First-principles data

r²SCAN run on CaPd6Bi [P-6m2] finished: total spin moment = 0.00 μB per formula unit